Nb$_{4}$Rh$_{4}$Bi$_{3}$Sb (#215); r²SCAN; cell volume (Z = 1): 248.1 Å³; volume per atom: 20.68 Å³
WSi (#198); LDA; cell volume (Z = 4): 112.6 Å³